PBEsol+DMFT gives Ta2V3 (space group Fmmm) (at p = 12 GPa) an electronic heat capacity coefficient of 17.805 mJ/(mol K²).
PBEsol+DMFT gives Rh2AgZn3 (space group Cmmm) an electronic heat capacity coefficient of 2.148 mJ/(mol K²).
PBEsol+DMFT predicts that Cu2HfZr2S8 (space group C2/m) has an electronic heat capacity coefficient of 16.11 mJ/(mol K²).
PBEsol+DMFT gives TiGaSi (space group Cmcm) an electronic heat capacity coefficient of 4.185 mJ/(mol K²).
PBEsol+DMFT predicts that Mg3Co4Ga (space group P4/mmm) (in the unit cell of Mg3Rh4Ga) has an electronic heat capacity coefficient of 49.952 mJ/(mol K²).
PBEsol+DMFT gives Ti8GaN4 (space group I4/m) an electronic heat capacity coefficient of 22.09 mJ/(mol K²).
PBEsol+DMFT gives MoMnFeZn (space group F-43m) ((001) in-plane biaxial strain of -3%) an electronic heat capacity coefficient of 25.072 mJ/(mol K²).
PBEsol+DMFT gives W4Mo3 (space group I4/mmm) an electronic heat capacity coefficient of 9.611 mJ/(mol K²).
PBEsol+DMFT gives Ti2Rh2Co2ZnAl (space group Imma) an electronic heat capacity coefficient of 14.408 mJ/(mol K²).
PBEsol+DMFT predicts that V3Co7 (space group C2/m) has an electronic heat capacity coefficient of 33.05 mJ/(mol K²).
PBEsol+DMFT predicts that 1T-PdSe2 has an electronic heat capacity coefficient of 3.030 mJ/(mol K²).
PBEsol+DMFT gives BaPd2Ga (space group R-3m) an electronic heat capacity coefficient of 4.492 mJ/(mol K²).
PBEsol+DMFT predicts that Ti4Fe3Rh (space group P4/mmm) has an electronic heat capacity coefficient of 20.992 mJ/(mol K²).
PBEsol+DMFT gives RuRhCo (space group Pmm2) an electronic heat capacity coefficient of 21.153 mJ/(mol K²).
PBEsol+DMFT predicts that Mg6TiNb2Pb3 (space group C2/m) has an electronic heat capacity coefficient of 33.61 mJ/(mol K²).
Measurements on Nb2AlC (MAX phase, P63/mmc) find a Sommerfeld coefficient of 6 mJ/(mol K²) (low-temperature heat capacity). PBEsol+DMFT predicts that Nb2AlC (space group R-3m) has an electronic heat capacity coefficient of 5.500 mJ/(mol K²).